rhombohedral Tl$_{2}$MgMnO$_{6}$ (No. 146) by r2SCAN meta-GGA => unit-cell volume (hexagonal axes) 338.4 Å³, number of formula units Z 3, volume per atom 11.28 Å³
orthorhombic VWRhNi (No. 47) by HSE06 hybrid DFT => unit-cell volume 52.08 Å³, number of atoms in the cell 4, volume per atom 13.02 Å³
tetragonal In$_{4}$Ga$_{2}$Sb$_{3}$As$_{3}$ (No. 115) by DFT (PBE) => unit-cell volume 370.9 Å³, number of formula units Z 1
cubic Ni$_{2}$BeSi (No. 225) by r2SCAN meta-GGA => unit-cell volume (16 atoms) 156.6 Å³
monoclinic LuAlB$_{2}$O$_{6}$ (No. 15) by PBE0 => unit-cell volume 337.6 Å³, number of formula units Z 4
orthorhombic SrScSn (No. 62) by r2SCAN meta-GGA => unit-cell volume 371.9 Å³, number of formula units Z 4
Ga4N2AsSb (Pmm2) by BEEF-vdW => unit-cell volume 156.7 Å³, number of formula units Z 1
Ta2WTc (Fm-3m) by r2SCAN meta-GGA => unit-cell volume (Z = 4) 261.6 Å³
rock-salt SrS (Fm-3m) by DFT (PBEsol) => unit-cell volume (Z = 4) 213.6 Å³
trigonal GeSi$_{2}$ (No. 156) by GFN1-xTB (tight binding) => unit-cell volume 272.6 Å³, number of formula units Z 4, volume per atom 22.72 Å³
beta-La2WO6 (P212121) by r2SCAN meta-GGA => unit-cell volume 1000 Å³, number of formula units Z 8
monoclinic Mo$_{3}$SSe$_{4}$Te (No. 8) by r²SCAN+D3(BJ) => unit-cell volume 377.3 Å³, number of atoms in the cell 18